## Cs2CuNbSe4 (Fddd)
r²SCAN+rVV10 results
unit cell volume (64 atoms): 2110 Å³

## cubic Ra₂LaSbO₆ (#225)
r²SCAN results
unit cell volume (Z = 4): 667.2 Å³

## tetragonal Tl₂GeClBr₅ (#107)
HSE results
unit cell volume (18 atoms): 563.2 Å³

## scheelite-type EuMoO₄
GGA-PBEsol results
unit cell volume (24 atoms): 322.2 Å³

## trigonal TlCeMgCl₆ (#163)
r²SCAN+U results
unit cell volume: 568.4 Å³
number of formula units Z: 2
volume per atom: 31.58 Å³

## trigonal CoAgCu (#156)
GGA-PBE results
unit cell volume (3 atoms): 41.12 Å³
volume per atom: 13.71 Å³

## cubic Ra₈Hg₄Sn₃Bi (#221)
GGA-PBEsol results
unit cell volume: 617.4 Å³
number of atoms in the cell: 16
volume per atom: 38.59 Å³

## tetragonal Au₆Pd (#123)
EAM (force field) results
unit cell volume: 125.0 Å³
number of atoms in the cell: 7